DFT results

SrMgSbF [P4/nmm], O on Sb's site / HSE / (+1/0) thermodynamic transition level above the valence band edge 1.67 eV / (+1/0) thermodynamic transition level below the conduction band edge 0.02 eV
monoclinic ZrO2 [P21/c], vacancy of O next to a vacancy of O / PBE0 (remark: at or just beyond a band edge in HSE06) / (−2/−3) thermodynamic transition level above the valence band edge 5.63 eV / (−2/−3) thermodynamic transition level below the conduction band edge 0.34 eV
diamond-cubic germanium [Fd-3m], H_{i}–V_{Ge} / HSE (remark: at or just beyond a band edge in HSE06) / (+1/0) thermodynamic transition level above the valence band edge -0.05 eV / (+1/0) thermodynamic transition level below the conduction band edge 0.80 eV
Ca6SnO8 [Fm-3m], Ca on Sn's site / r2SCAN with HSE06 band edges (remark: further charges may be stable) / (−1/−2) thermodynamic transition level above the valence band edge 2.01 eV / (−1/−2) thermodynamic transition level below the conduction band edge 2.90 eV
Mg2Pt3O8 [C2/m], C on O's site, site 4i at 0.1 0 0.36 / HSE (remark: further charges may be stable) / (0/−1) thermodynamic transition level above the valence band edge 1.90 eV / (0/−1) thermodynamic transition level below the conduction band edge 1.14 eV
monoclinic RhSbAs [P21/c], S_{As} / r2SCAN with HSE06 band edges (remark: further charges may be stable) / (+1/0) thermodynamic transition level above the valence band edge 0.58 eV / (+1/0) thermodynamic transition level below the conduction band edge 0.01 eV
2H-aluminum nitride, Cr_{i} / r2SCAN with HSE06 band edges / (+3/+2) thermodynamic transition level above the valence band edge 2.03 eV / (+3/+2) thermodynamic transition level below the conduction band edge 3.57 eV / (+2/+1) thermodynamic transition level above the valence band edge 2.91 eV / (+2/+1) thermodynamic transition level below the conduction band edge 2.69 eV / (+1/0) thermodynamic transition level above the valence band edge 4.37 eV / (+1/0) thermodynamic transition level below the conduction band edge 1.23 eV
tetragonal BaSr2AlO4F [I4/mcm], N_{O} / HSE / (0/−1) thermodynamic transition level above the valence band edge 2.59 eV / (0/−1) thermodynamic transition level below the conduction band edge 3.52 eV
monoclinic calcium tantalum oxide Ca4Ta2O9 [P21/c], vanadium atom occupying a Ta lattice site, 4e (0.17, 0.51, 0.34) / HSE / (0/−1) thermodynamic transition level above the valence band edge 2.87 eV / (0/−1) thermodynamic transition level below the conduction band edge 2.70 eV / (−1/−2) thermodynamic transition level above the valence band edge 3.97 eV / (−1/−2) thermodynamic transition level below the conduction band edge 1.61 eV / (−2/−3) thermodynamic transition level above the valence band edge 5.44 eV / (−2/−3) thermodynamic transition level below the conduction band edge 0.13 eV
Wadsley–Roth Nb9O21(PO4) [I-4], W_{Nb}, position 2a, x/a = 0, y/b = 0, z/c = 0 / HSE (remark: By its imaginary polar vibration the perfect crystal would distort at 0 K, and these numbers are for the undistorted form) / (+1/0) thermodynamic transition level above the valence band edge 2.98 eV / (+1/0) thermodynamic transition level below the conduction band edge 0.71 eV / (0/−1) thermodynamic transition level above the valence band edge 3.51 eV / (0/−1) thermodynamic transition level below the conduction band edge 0.18 eV
NaBa4Sb3O12 [Im-3m], Ba vacancy / HSE (remark: further charges may be stable) / (+2/0) thermodynamic transition level above the valence band edge 0.54 eV / (+2/0) thermodynamic transition level below the conduction band edge 3.04 eV / (0/−1) thermodynamic transition level above the valence band edge 0.60 eV / (0/−1) thermodynamic transition level below the conduction band edge 2.98 eV / (−1/−2) thermodynamic transition level above the valence band edge 0.63 eV / (−1/−2) thermodynamic transition level below the conduction band edge 2.95 eV
4H-SiC [P63mc], As on Si's site next to P on Si's site / r²SCAN / (+2/0) thermodynamic transition level above the valence band edge 2.36 eV
zinc-blende ZnSe, V_{Se}–Li_{Zn} / HSE / (+1/−1) thermodynamic transition level above the valence band edge 1.68 eV / (+1/−1) thermodynamic transition level below the conduction band edge 0.73 eV
tetragonal Be2GeSiP4 [I-4], C_{P} / DD-RSH-CAM / (0/−1) thermodynamic transition level above the valence band edge 0.06 eV / (0/−1) thermodynamic transition level below the conduction band edge 1.61 eV
trigonal lanthanum oxyselenide (La2O2Se) [P-3m1], V_{Se} / DD-RSH-CAM / (+2/+1) thermodynamic transition level above the valence band edge 2.18 eV / (+2/+1) thermodynamic transition level below the conduction band edge 1.75 eV / (+1/0) thermodynamic transition level above the valence band edge 3.21 eV / (+1/0) thermodynamic transition level below the conduction band edge 0.72 eV
triclinic hafnium titanate (HfTiO4) [P-1], Ce_{Hf} / r2SCAN with HSE06 band edges (remark: further charges may be stable) / (+2/0) thermodynamic transition level above the valence band edge 0.53 eV / (+2/0) thermodynamic transition level below the conduction band edge 4.39 eV / (0/−1) thermodynamic transition level above the valence band edge 3.49 eV / (0/−1) thermodynamic transition level below the conduction band edge 1.43 eV